When NiIr$_2$Zn$_8$ in Immm, No. 71 is calculated with r2SCAN, the calculated band gap is 0.0 eV.
We ran r2SCAN+U on EuMn2O3 in P-3m1 and found that its real dielectric function ε$_1$(633 nm) is 3.7 and its dielectric loss factor ε″ at 633 nm wavelength is 1.3.
We ran r2SCAN on Rb$_2$ZnPd$_3$F$_{12}$ in C2/m, No. 12 and found that its density of states at the Fermi level is 0.055 per eV per atom.
We ran r2SCAN shifted to the HSE06 gap on K2MnRh2S6 in C2/m and found that its refractive index (589 nm, nearly ⊥ ab plane) is 2.36, its index of refraction at 589 nm along a principal axis tilted 29° from a is 3.45 and its index of refraction at 30° to the b-axis for a wavelength of 589 nm is 3.49.
When Zr$_2$Co$_2$Ga in Immm, No. 71 is calculated with r2SCAN, the Curie temp. is 224 K, the T$_{MF}$ is 469 K, the Weiss temperature θ$_W$ is 469 K and the bandwidth of the spin-wave dispersion is 572 meV.
We ran r2SCAN on Al3CePd2 in P6/mmm, #191 and found that its unscreened plasma energy of the conduction electrons is 4.08 eV, its plasmonic quality factor −ε$_1$/ε$_2$ at 633 nm is 0.48, its fraction of incident sunlight absorbed by an opaque specimen is 41 %, its visible transmittance T$_{vis}$ at a film thickness of 10 nm is 42 % and its ⟨ε$_2$^inter⟩ (800–2500 nm) is 27.
We ran SCAN+rVV10 on Au$_2$In$_2$BiSb in P$\bar{4}$m2, No. 115 (+2% biaxial strain in the (001) plane) and found that its mean density of states in a window of roughly ±0.2 eV centred on E$_F$ is 0.315 states/eV per atom, its strain energy per atom is 6.306 meV atom⁻¹ and its mean in-plane stress (negative in compression) is 1.930 GPa.
When HfAu5 in C2/m is calculated with r2SCAN, the elastic tensor component C$_{44}$ is 42.0 GPa, the elastic tensor component C$_{55}$ is 23.6 GPa, the elastic tensor component C$_{66}$ is 66.8 GPa, the elastic tensor component C$_{15}$ is -1.9 GPa, the elastic tensor component C$_{25}$ is -11.2 GPa and the elastic tensor component C$_{35}$ is 6.3 GPa.